Ca3In2Ga3 [Cmcm] | r2SCAN | energy above hull 42 meV/atom | cohesive energy 3.00 eV/atom | states at Fermi level 0.25 per eV per atom | unenhanced Sommerfeld coefficient 4.72 mJ/(mol K²) | density 4.72 g/cm³